Calculated properties

[DFT (r2SCAN)] Ca2InSnN in P4/mmm: Ca 3d PDOS at E_F (states/eV/Ca atom) = 0.16, In 5s PDOS at E_F (states/eV/In atom) = 0.073, In 5p PDOS at E_F (states/eV/In atom) = 0.095, Sn 5s PDOS at E_F (states/eV/Sn atom) = 0.009, Sn 5p PDOS at E_F (states/eV/Sn atom) = 0.78, N 2p PDOS at E_F (states/eV/N atom) = 0.17
[DFT (r2SCAN)] DyPd2Ge2 in I4/mmm: phonon cutoff energy = 34 meV
[r2SCAN + spin-orbit coupling] BaZnZr2N4 in Cmcm, electrons (remark: The undoped crystal's own electrons and holes change the coefficient by 10 μV/K or more up to 10¹⁸ per cm³ at 900 K, and the second set's often at heavier doping and lower temperature too. Those values hang on the gap, and on giving electrons and holes the same relaxation time. r2SCAN usually makes a gap too narrow. HSE06 gives these bands a gap of 1.49 eV): Seebeck coefficient (1e+18 cm⁻³ doping, 600 K) = -519 uV/K, Seebeck coefficient (1e+19 cm⁻³ doping, 600 K) = -323 uV/K, Seebeck coefficient (1e+20 cm⁻³ doping, 600 K) = -145 uV/K, Seebeck coefficient (1e+21 cm⁻³ doping, 600 K) = -47 uV/K
[hybrid DFT (HSE06)] LiBaPO4 in P31c: calculated bandgap energy = 6.4 eV
[anisotropic Eliashberg theory in r2SCAN] Nb3Mo in Fm-3m, spin-orbit: if heavy: r2SCAN superconducting critical temperature from the anisotropic Eliashberg equations with any spin–orbit coupling (SOC) correction applied = 6.8 K
[r2SCAN+rVV10] GdUH2I4 in P-6m2, at 600 K: median v_g of heat-carrying phonons along the κ_max direction = 1.5 km s⁻¹, median lifetime of heat-carrying phonons along the direction of highest thermal conductivity = 8.9 ps
[SevenNet-l3i5 (machine-learned potential)] CaZn7O8 in P3m1: isotropic shear modulus μ (Hill approximation) = 33.14 GPa, Young's modulus (Voigt–Reuss–Hill average) = 90.97 GPa, c11 = 166.6 GPa, c12 = 103.7 GPa, c13 = 91.42 GPa, c33 = 165.7 GPa
[DFT (r2SCAN)] La2Cu2Ag in Cmmm: absorptive part of the interband relative permittivity at 0.5 eV = 74, absorptive part of the interband relative permittivity at 0.75 eV = 66, absorptive part of the interband relative permittivity at 1 eV = 46, absorptive part of the interband relative permittivity at 1.25 eV = 36, absorptive part of the interband relative permittivity at 1.5 eV = 19, absorptive part of the interband relative permittivity at 2 eV = 9.1
[hybrid DFT (HSE06)] FeO in C2/m, Fe 2p3/2 core level: E_B measured from E_VBM = 705.27 eV
[DFT (r2SCAN)] FrPH4 in Cmcm: shortest H–H bond length = 0.75 Å, shortest P–H bond length = 1.43 Å, shortest Fr–H bond length = 3.19 Å
[r2SCAN+rVV10 with HSE06 band edges] ordered Sb2Se1.5S1.5 in Pmc21, nickel replacing antimony (Ni_Sb), site 2b at 0.5 0.42 0.94, in the growth that favours it most: defect formation enthalpy with the Fermi energy at midgap = 1.04 eV
[DFT (r2SCAN)] La3PdSn3 in C2/m: mean atoms-in-molecules (AIM) charge on La = 1.38 e, mean atoms-in-molecules (AIM) charge on Pd = -1.05 e, mean atoms-in-molecules (AIM) charge on Sn = -1.03 e
[DFT (r2SCAN)] SrB2O4 in Pbcn, at 300 K: median speed of heat-carrying phonons = 4.1 km s⁻¹
[r2SCAN+rVV10] KTl2ReBr8 in P2/m: density of states at the Fermi level with spin-orbit coupling = 0.24 per eV per atom
[r2SCAN+U] Li4NiWO6 in C2: absolute local spin moment on Ni including SOC = 1.67 Bohr magnetons, net spin moment μ_S from a spin-orbit calculation = 2.00 μB per formula unit
[r2SCANh] La4NiMn3O12 in R-3: ρ = 6.87 g/cm3
[DFT (r2SCAN)] B4C in Cm: largest electro-optic tensor element r_ij = 0.23 pm/V, maximum electro-optic figure of merit n³r = 4.11 pm/V, highest n³r normalized by the relative permittivity in the field direction = 0.56 pm/V
[DFT (LDA)] AuAgIn4(101) surface in P4/mmm, 11.3 Å film: D(E) averaged from about 0.2 eV below to about 0.2 eV above E_F = 0.481 states/eV per atom
[DFT (LDA)] BSe, sheet, two layers, turned 180°, Se over Se: binding energy per unit area between the two layers = 0.057 J/m²
[DFT (r2SCAN)] RbSrCaO6I in R3: lowest optical phonon frequency at Γ (imaginary shown as negative) = 82.79 cm-1, average high-frequency dielectric constant = 3.021, polarization-averaged long-wavelength refractive index = 1.738
[DFT (r2SCAN)] α-CoSn3, dilute Hf solute (remark: it replaces Sn): ΔH_soln (at solute saturation) = 0.57 eV, solute relaxation volume = -7.1 Å³ per solute atom
[DFT-PBEsol] BiSbO4 in Cmc21: lowest optical phonon frequency at Γ (imaginary shown as negative) = 55.01 cm-1, average high-frequency dielectric constant = 5.586, polarization-averaged long-wavelength refractive index = 2.364
[DFT (r2SCAN)] AlTaO4 in C2/m, neutral oxygen vacancy defect (Vac_O), site 4i at 0.36 0 0.3, O-rich: formation energy before relaxation = 6.59 eV, change in net magnetisation = 0.0 Bohr magnetons
[r2SCAN+U] MgNiO2 in P4/mmm, (001) surface, ending in NiO over MgO, from the bulk band edges: valence band maximum below the vacuum level = 5.7 eV
[r2SCAN+rVV10] Ba8SrSb6 in R-3: calculated direct gap E_g,dir with spin-orbit coupling included = 0.75 eV
[r2SCAN+rVV10 with HSE06 band edges] BiInS3 in Pnma, sulfur vacancy defect (Vac_S), site 4c at 0.5 0.25 0.12, in the growth that favours it most (remark: further charges may be stable): E_f(q = +2, E_F = E_VBM) = -1.83 eV, E_f(q = 0, E_F = E_VBM) = 1.74 eV
[r2SCAN+rVV10] amorphous Ge23Si5Te62Se10 (remark: a learned potential made the glass; its conductivities tend to be high): k_min(300 K) in the Cahill-Pohl model = 0.24 W/m-K, high-temperature limit of the Cahill-Pohl minimum thermal conductivity = 0.25 W/m-K, longitudinal sound velocity v_l = 2.19 km s⁻¹, v_T = 1.22 km s⁻¹
[DFT (r2SCAN)] La3Sc2S7 in C2/m: electron occupation of the 5d subshell per lanthanum atom = 1.8, electron occupation of the 4f subshell per lanthanum atom = 0.2, band center ε_4f − E_F of occupied La states = -3.29 eV, electron occupation of the 3d subshell per scandium atom = 1.6, electron occupation of the 3p subshell per sulfur atom = 4.7, band center ε_3p − E_F of occupied S states = -4.06 eV
[r2SCAN+rVV10] 1L GaS contacted by Sn(101): unrelaxed W_sep = 0.279 J/m², monolayer–substrate separation = 3.377 Å, contact work function = 4.117 eV, vacuum level (VL) shift due to the added sheet = -0.007 eV
[hybrid DFT (HSE06)] L12 TiPd3 in Pm-3m, -1.5% biaxial strain in the (111) plane: lowest optical phonon frequency at Γ (imaginary shown as negative) = 125.2 cm-1
[DFT (r2SCAN)] Pd5Zn2Si in Pbam, (100) surface, 8.1 Å film: E_surf = 1.5 J/m²
[r2SCAN+rVV10 with HSE06 band edges] TiSi2(010) (Fddd)/Nd2O2Te(103) (I4/mmm) Schottky contact, fit 2 (remark: this method failed a lab check: a barrier's change between two metals on one substrate; 4f levels left out): φ_Bn = 0.834 eV, φ_Bp = 1.34 eV